{"formula": "AgCuGa2Te3Se", "sg": "P1", "case": "P1 order with 67% unlike pairs", "xc": "EV93", "calculated band gap E_g [eV]": 0.61}
{"formula": "tetragonal Fe6Cu3PdNi2", "sg": "P4/mmm, No. 123", "xc": "PBEsol+DMFT", "calculated band gap E_g [eV]": 0.00}